First-principles data

HfZn2 [P-3m1] by optB86b-vdW -> cell volume 98.78 Å³, number of formula units Z 2, volume per atom 16.46 Å³
orthorhombic Zr2AuGa [Amm2, No. 38] by r²SCAN -> cell volume 158.3 Å³, number of atoms in the cell 8
tetragonal NaLaZr2O6 [P4/mmm, No. 123] by optB88-vdW -> cell volume 140.5 Å³, number of formula units Z 1
tetragonal SnCuO2 [P4mm, No. 99] by LDA (remark: doubtful: it relaxed to a cell whose proportions differ from the given one's by over 8%) -> cell volume (4 atoms) 54.38 Å³
orthorhombic PdS2 by r2SCAN0 -> cell volume (12 atoms) 243.4 Å³, volume per atom 20.28 Å³
perovskite KMgF3 [Pm-3m] by GGA-PBE -> cell volume 67.90 Å³, number of atoms in the cell 5
Cu6SnSi [Pmm2] by optB88-vdW -> cell volume 112.2 Å³, number of formula units Z 1, volume per atom 14.02 Å³
hexagonal Mg3Sc3Rh2 [P-62m, No. 189] by LDA -> cell volume (Z = 1) 150.1 Å³
monoclinic MgCd2ZnTe4 [Cm, No. 8] by LDA -> cell volume 509.0 Å³, number of formula units Z 2, volume per atom 31.82 Å³
trigonal YScAu2Ge2 [P3m1, No. 156] by LDA -> cell volume (Z = 1) 112.5 Å³, volume per atom 18.74 Å³
hexagonal CaPtBi2 [P-6m2, No. 187] by PET-OMat-S (machine-learned potential) -> cell volume (Z = 1) 117.6 Å³
K4ZnAsP [R3m] by revTPSS -> cell volume (hexagonal axes, Z = 3) 741.1 Å³, volume per atom 35.29 Å³
orthorhombic Ca3In4Sn [Cmcm, No. 63] by r²SCAN -> cell volume (32 atoms) 903.7 Å³, volume per atom 28.24 Å³
hexagonal LiPt [P-6m2, No. 187] by PET-OMat-S (machine-learned potential) -> cell volume 27.77 Å³, number of atoms in the cell 2, volume per atom 13.89 Å³
cubic GeFe2O4 [Fd-3m, No. 227] by GGA-PBE -> cell volume 603.9 Å³, number of atoms in the cell 56
AlBN2 [P-6m2] by rVV10 -> cell volume 47.44 Å³, number of atoms in the cell 4
orthorhombic IrGe [Pnma, No. 62] by r²SCAN -> cell volume 125.3 Å³, number of formula units Z 4
monoclinic Mn2FePtPd8 [Cm, No. 8] by r²SCAN -> cell volume (24 atoms) 352.3 Å³
Eu2STe [P4/mmm] by PBEsol+U -> cell volume 121.4 Å³, number of formula units Z 1, volume per atom 30.36 Å³
SnSb3 [Pmm2] by r2SCAN+SOC -> cell volume 121.8 Å³, number of atoms in the cell 4, volume per atom 30.46 Å³
orthorhombic Co4PdNi [Amm2, No. 38] by MACE-MPA-0 (machine-learned potential) -> cell volume (12 atoms) 141.5 Å³
orthorhombic NdFeSi2 [Cmcm, No. 63] by r²SCAN -> cell volume 283.8 Å³, number of atoms in the cell 16
rhombohedral In3Ga2As4Sb [R3m, No. 160] by HISS -> cell volume (hexagonal axes) 806.8 Å³, number of formula units Z 3, volume per atom 26.89 Å³
monoclinic NbVAs4 [Cm, No. 8] by GGA-PBE -> cell volume (Z = 2) 208.4 Å³, volume per atom 17.36 Å³
YMnPdGe2 [I-4m2] by GGA-PBEsol -> cell volume 174.4 Å³, number of formula units Z 2
HfSnO4 [Pmmn] by MACE-MPA-0 (machine-learned potential) -> cell volume 137.7 Å³, number of formula units Z 2, volume per atom 11.47 Å³
Ag2ZnSiTe2Se2 [C2] by r2SCAN+rVV10 -> cell volume 422.4 Å³, number of formula units Z 2
monoclinic Nb3MoSi8 [P2/m, No. 10] by optB88-vdW -> cell volume (12 atoms) 178.0 Å³
Ba3Lu2O6 [I4/mmm] by r2SCAN+rVV10 -> cell volume (22 atoms) 390.6 Å³, volume per atom 17.76 Å³
BaCaNb2O6 [Amm2] by GGA-PBEsol -> cell volume 262.1 Å³, number of formula units Z 2
trigonal InGa3Se4 [P3m1, No. 156] by PET-OMAD-S+D3(BJ) (machine-learned potential) -> cell volume (8 atoms) 192.2 Å³
rhombohedral Ta2V3Co [R-3m, No. 166] by PET-OMat-S (machine-learned potential) -> cell volume (hexagonal axes, 18 atoms) 261.7 Å³